| Crystal | Symmetry | Theory | Result |
|---|---|---|---|
| Al6FeRu5 | Immm | DFT-r2SCAN | energy above hull 0.0 meV/atom; cohesive energy 5.49 eV/atom; states at Fermi level 0.29 per eV per atom; unenhanced Sommerfeld coefficient 8.2 mJ/(mol K²); density 7.52 g/cm³ |
| AuY5Zn2 | I4/mcm | DFT-r2SCAN | energy above hull 47 meV/atom; cohesive energy 3.79 eV/atom; states at Fermi level 0.97 per eV per atom; unenhanced Sommerfeld coefficient 18.32 mJ/(mol K²); density 6.26 g/cm³; formation energy with spin-orbit coupling -0.431 eV/atom |
| RhSc2Zr | Imm2 | DFT-r2SCAN | energy above hull 58 meV/atom; cohesive energy 5.29 eV/atom; states at Fermi level 0.80 per eV per atom; unenhanced Sommerfeld coefficient 7.52 mJ/(mol K²); density 5.79 g/cm³ |
| As2Au2La | I4/mmm | DFT-r2SCAN | energy above hull 138 meV/atom; cohesive energy 3.92 eV/atom; states at Fermi level 0.41 per eV per atom; unenhanced Sommerfeld coefficient 4.80 mJ/(mol K²); density 10.53 g/cm³; formation energy with spin-orbit coupling -0.614 eV/atom |